Simulation summary

crystal  space group  method  result
Zn<sub>2</sub>Rh<sub>5</sub>Y<sub>2</sub>Sb  P4/mbm  r2SCAN  average Bader volume per Y atom 14.2 Å3; average Bader volume per Rh atom 19.3 Å3; average Bader volume per Zn atom 11.8 Å3; average Bader volume per Sb atom 19.4 Å3
Pt<sub>5</sub>TiSc<sub>4</sub>  P4/mmm  r2SCAN  average Bader volume per Sc atom 10.1 Å3; average Bader volume per Ti atom 9.4 Å3; average Bader volume per Pt atom 24.7 Å3
Pt<sub>2</sub>RhNi  P4/mmm  r2SCAN  average Bader volume per Ni atom 9.9 Å3; average Bader volume per Rh atom 13.6 Å3; average Bader volume per Pt atom 16.1 Å3
La2Y3Pt4  P21/c  r2SCAN  average Bader volume per La atom 23.3 Å3; average Bader volume per Y atom 15.7 Å3; average Bader volume per Pt atom 31.9 Å3
PdRhSi<sub>2</sub>  Pmc2<sub>1</sub>  r2SCAN  average Bader volume per Rh atom 16.8 Å3; average Bader volume per Pd atom 16.8 Å3; average Bader volume per Si atom 11.6 Å3
ZnNiFe4O8  R3m  r2SCAN+U  average Bader volume per Zn atom 10.8 Å3; average Bader volume per Ni atom 11.1 Å3; average Bader volume per Fe atom 7.5 Å3; average Bader volume per O atom 12.4 Å3
Sc5Ni4Rh  P4/mmm  r2SCAN  average Bader volume per Sc atom 10.7 Å3; average Bader volume per Ni atom 20.3 Å3; average Bader volume per Rh atom 23.1 Å3
trigonal Ag1 Cd1 Cl6 Tl1  P-31c  r2SCAN+rVV10  average Bader volume per Tl atom 17.8 Å3; average Bader volume per Ag atom 19.3 Å3; average Bader volume per Cd atom 15.7 Å3; average Bader volume per Cl atom 28.5 Å3
NbRb<sub>3</sub>F<sub>7</sub>  Cm  r2SCAN  average Bader volume per Rb atom 26.3 Å3; average Bader volume per Nb atom 10.6 Å3; average Bader volume per F atom 16.0 Å3
InAgFr<sub>2</sub>F<sub>6</sub>  Fm-3m  r2SCAN  average Bader volume per Fr atom 35.8 Å3; average Bader volume per Ag atom 19.3 Å3; average Bader volume per In atom 11.0 Å3; average Bader volume per F atom 14.8 Å3
Sc5PdGa2  I4/mcm  r2SCAN  average Bader volume per Sc atom 13.9 Å3; average Bader volume per Pd atom 38.7 Å3; average Bader volume per Ga atom 28.4 Å3
YCe<sub>3</sub>La<sub>4</sub>N<sub>8</sub>  R-3m  r2SCAN  average Bader volume per La atom 19.9 Å3; average Bader volume per Ce atom 17.8 Å3; average Bader volume per Y atom 13.9 Å3; average Bader volume per N atom 15.8 Å3